Simulation summary

- VLaBN [P4/nmm]: PBE magnetic moment per atom 0.1 Bohr magnetons per atom
- Ti₂PbBaO₆ [R3m]: r2SCAN magnetic moment per atom 0.0 Bohr magnetons per atom